We ran PET-OMAD-S (machine-learned potential) on Sc3RuIr2In3 (space group P-62m) and found that its unit cell volume is 162.7 Å³ and its number of atoms in the cell is 9.